When amorphous Zr–Si–Ba–O (22 at.% Zr, 8 at.% Si, 4.9 at.% Ba and 65 at.% O) is calculated with r2SCAN+rVV10 (remark: a learned potential made the glass), the vibrational entropy at 300 K is 2.30 k_B per atom and the zero-point energy is 73.8 meV/atom.
We ran r2SCAN+rVV10 on amorphous Al–Si–Hf–Sr–O (25.2 at.% Al, 5 at.% Si, 4.7 at.% Hf, 3.9 at.% Sr and 61.2 at.% O) (remark: a learned potential made the glass) and found that its vibrational entropy at 300 K is 1.89 k_B per atom and its zero-point energy is 86.3 meV/atom.
We ran r2SCAN+rVV10 on amorphous Si51La36Al13 oxide (remark: a learned potential made the glass) and found that its vibrational entropy at 300 K is 2.19 k_B per atom and its zero-point energy is 84.9 meV/atom.
We ran r2SCAN+rVV10 on amorphous SiN:H (72 at.% Si, 6 at.% N and 22 at.% H, 1.981 g/cm3) (remark: a learned potential made the glass) and found that its vibrational entropy at 300 K is 2.06 k_B per atom and its zero-point energy is 97.0 meV/atom.
When amorphous AsTeSe (atomic ratio As:Te:Se = 29:18:53) is calculated with r2SCAN+rVV10 (remark: a learned potential made the glass), the vibrational entropy at 300 K is 5.33 k_B per atom and the zero-point energy is 23.8 meV/atom.
We ran r2SCAN+rVV10 on amorphous SiC0.806N0.972 (2.756 g/cm3) (remark: a learned potential made the glass) and found that its vibrational entropy at 300 K is 1.164 k_B per atom and its zero-point energy is 115 meV/atom.
We ran r2SCAN+rVV10 on amorphous C78H22 at 1.854 g/cm³ (remark: a learned potential made the glass) and found that its vibrational entropy at 300 K is 0.695 k_B per atom and its zero-point energy is 195 meV/atom.
When amorphous Al–Hf–Mg–O (24.3 at.% Al, 9.4 at.% Hf, 5.5 at.% Mg and 60.8 at.% O) is calculated with r2SCAN+rVV10 (remark: a learned potential made the glass), the vibrational entropy at 300 K is 1.86 k_B per atom and the zero-point energy is 82.3 meV/atom.
We ran r2SCAN+rVV10 on amorphous Ta–Ti–O (18.5 at.% Ta, 11.8 at.% Ti and 69.7 at.% O) (remark: a learned potential made the glass) and found that its vibrational entropy at 300 K is 2.30 k_B per atom and its zero-point energy is 73.1 meV/atom.
When amorphous SiB0.354C0.5N0.229 (2.721 g/cm3) is calculated with r2SCAN+rVV10 (remark: a learned potential made the glass), the vibrational entropy at 300 K is 1.46 k_B per atom and the zero-point energy is 97.7 meV/atom.
We ran r2SCAN+rVV10 on amorphous Ba–O–Bi–Si (8.8 at.% Ba, 60.9 at.% O, 17.1 at.% Bi and 13.2 at.% Si) (remark: a learned potential made the glass) and found that its vibrational entropy at 300 K is 2.95 k_B per atom and its zero-point energy is 68.1 meV/atom.
When amorphous SiCN:H (46 at.% Si, 14 at.% C, 13 at.% N and 27 at.% H, 2.032 g/cm3) is calculated with r2SCAN+rVV10 (remark: a learned potential made the glass), the vibrational entropy at 300 K is 1.43 k_B per atom and the zero-point energy is 130 meV/atom.
We ran r2SCAN+rVV10 on amorphous AgGeSbSe (atomic ratio Ag:Ge:Sb:Se = 15:15:20:50) (remark: a learned potential made the glass) and found that its vibrational entropy at 300 K is 5.35 k_B per atom and its zero-point energy is 22.5 meV/atom.
We ran r2SCAN+rVV10 on amorphous Si–O–N (40.7 at.% Si, 14.8 at.% O and 44.4 at.% N) (remark: a learned potential made the glass) and found that its vibrational entropy at 300 K is 1.26 k_B per atom and its zero-point energy is 111 meV/atom.
When amorphous Al–Si–O–N (20.1 at.% Al, 20.1 at.% Si, 38.9 at.% O and 20.9 at.% N) is calculated with r2SCAN+rVV10 (remark: a learned potential made the glass), the vibrational entropy at 300 K is 1.48 k_B per atom and the zero-point energy is 100 meV/atom.
We ran r2SCAN+rVV10 on amorphous SnTeS (atomic ratio Sn:Te:S = 7:62:31) (remark: a learned potential made the glass) and found that its vibrational entropy at 300 K is 5.44 k_B per atom and its zero-point energy is 23.8 meV/atom.
When amorphous Hf–O–N (38.5 at.% Hf, 30.8 at.% O and 30.8 at.% N) is calculated with r2SCAN+rVV10 (remark: a learned potential made the glass), the vibrational entropy at 300 K is 2.53 k_B per atom and the zero-point energy is 67.4 meV/atom.
When amorphous GeSbTe (atomic ratio Ge:Sb:Te = 45:18:37) is calculated with r2SCAN+rVV10 (remark: a learned potential made the glass), the vibrational entropy at 300 K is 5.30 k_B per atom and the zero-point energy is 22.4 meV/atom.
We ran r2SCAN+rVV10 on amorphous Zr–Al–O (30.5 at.% Zr, 3.4 at.% Al and 66.1 at.% O) (remark: a learned potential made the glass) and found that its vibrational entropy at 300 K is 2.20 k_B per atom and its zero-point energy is 70.1 meV/atom.
We ran r2SCAN+rVV10 on amorphous C:H (72 at.% C and 28 at.% H, 2.498 g/cm3) (remark: a learned potential made the glass; the glass is under strong stress) and found that its vibrational entropy at 300 K is 0.464 k_B per atom and its zero-point energy is 215 meV/atom.
We ran r2SCAN+rVV10 on amorphous Ge8Se65Te27 (remark: a learned potential made the glass) and found that its vibrational entropy at 300 K is 5.47 k_B per atom and its zero-point energy is 22.8 meV/atom.
When amorphous ZrW (atomic ratio Zr:W = 62:38) is calculated with DFT (r2SCAN) (remark: a learned potential made the glass), the vibrational entropy at 300 K is 4.74 k_B per atom and the zero-point energy is 24.5 meV/atom.
We ran r2SCAN+rVV10 on amorphous Ca–O–Al–Ba–Y–B–Mg (16.6 at.% Ca, 55.7 at.% O, 18 at.% Al, 3 at.% Ba, 1.5 at.% Y, 3.2 at.% B and 2 at.% Mg) (remark: a learned potential made the glass) and found that its vibrational entropy at 300 K is 2.19 k_B per atom and its zero-point energy is 77.2 meV/atom.
When amorphous CoZrBP (atomic ratio Co:Zr:B:P = 60:15:5:20) is calculated with DFT (r2SCAN) (remark: a learned potential made the glass), the vibrational entropy at 300 K is 3.26 k_B per atom and the zero-point energy is 43.3 meV/atom.
We ran r2SCAN+rVV10 on amorphous SnGeS (atomic ratio Sn:Ge:S = 14:32:54) (remark: a learned potential made the glass) and found that its vibrational entropy at 300 K is 4.21 k_B per atom and its zero-point energy is 34.4 meV/atom.
When amorphous Al58Zr42 oxynitride with 47% N is calculated with r2SCAN+rVV10 (remark: a learned potential made the glass), the vibrational entropy at 300 K is 1.85 k_B per atom and the zero-point energy is 81.6 meV/atom.
We ran r2SCAN+rVV10 on amorphous SiSe (remark: a learned potential made the glass) and found that its vibrational entropy at 300 K is 3.67 k_B per atom and its zero-point energy is 44.3 meV/atom.
When amorphous Ti–W–Nb–O (20.1 at.% Ti, 6.7 at.% W, 3.7 at.% Nb and 69.5 at.% O) is calculated with r2SCAN+rVV10 (remark: a learned potential made the glass), the vibrational entropy at 300 K is 2.23 k_B per atom and the zero-point energy is 74.5 meV/atom.
When amorphous Ta–Ti–Si–O (16.5 at.% Ta, 11 at.% Ti, 3.1 at.% Si and 69.4 at.% O) is calculated with r2SCAN+rVV10 (remark: a learned potential made the glass), the vibrational entropy at 300 K is 2.21 k_B per atom and the zero-point energy is 76.1 meV/atom.
We ran DFT (r2SCAN) on amorphous FeSiB (atomic ratio Fe:Si:B = 79:7:14) (remark: a learned potential made the glass) and found that its vibrational entropy at 300 K is 3.08 k_B per atom and its zero-point energy is 47.0 meV/atom.
When amorphous GeSe (atomic ratio Ge:Se = 39:61) is calculated with r2SCAN+rVV10 (remark: a learned potential made the glass), the vibrational entropy at 300 K is 4.79 k_B per atom and the zero-point energy is 27.6 meV/atom.
When amorphous In–Ga–W–O (18 at.% In, 11.1 at.% Ga, 6.8 at.% W and 64.1 at.% O) is calculated with r2SCAN+rVV10 (remark: a learned potential made the glass), the vibrational entropy at 300 K is 2.57 k_B per atom and the zero-point energy is 67.4 meV/atom.